DFT results

Task: estimate the MACE-MPA-0 (machine-learned potential) result for CaTiO3 (R3m).
Answer: unit-cell volume (hexagonal axes) 179.6 Å³ and number of formula units Z 3

Task: estimate the RPBE result for WSnO5 (#6).
Answer: unit-cell volume (7 atoms) 99.66 Å³